Task: estimate the r2SCAN+rVV10 result for BaBi2O4(001) surface (C2/m, No. 12) (O-terminated, with BaBi beneath, from the bulk band edges).
Answer: surface ionization potential 4.89 eV

Task: estimate the HSE06 result for Ac2Cu2O5(110) surface (C2/m, No. 12) (slab thickness = 7.8 Å).
Answer: surface ionization potential 4.11 eV

Task: estimate the r2SCAN+rVV10 result for ordered Cd0.5Zn0.5Se(015) surface (Pnma, No. 62) (CdSe-terminated, with Se beneath, from the bulk band edges).
Answer: surface ionization potential 5.41 eV

Q: What does r2SCAN give for o'-phosphorus pentoxide(100) surface?
A: The surface ionization potential is 9.94 eV.

Q: What does HSE06 give for the (110) surface of Sr4Ti3IrO12 (P4/m) (ending in 2 O over Ti3IrO4, from the bulk band edges)?
A: The surface ionization potential is 6.14 eV.

Task: estimate the r2SCAN result for AgHg2InTe4(001) surface (P-42m, No. 111).
Answer: surface ionization potential 5.30 eV

Task: estimate the HSE06 result for KNaCuSi4O10(010) surface (P-1, No. 2) (O-terminated, with O beneath, from the bulk band edges).
Answer: surface ionization potential 6.33 eV

Task: estimate the r2SCAN+rVV10 result for Ca5Sn2As6(100) surface (Pbam, No. 55).
Answer: surface ionization potential 3.37 eV

Q: What does SCAN give for a two-dimensional crystal of ordered AgBr0.5I0.5 (remark: doubtful)?
A: The ionization potential is 6.30 eV.

Q: What does HSE06 give for the (221) surface of CuWO4 (P-1) (ending in 2 O over CuO, from the bulk band edges)?
A: The surface ionization potential is 8.68 eV.

Task: estimate the r2SCAN result for MgPtO3(0001) surface (R-3, No. 148).
Answer: surface ionization potential 5.86 eV

Task: estimate the r2SCAN+rVV10 result for the (010) surface of Sr2ZnAsP (Cmc21) (ending in Sr over P, from the bulk band edges).
Answer: surface ionization potential 2.58 eV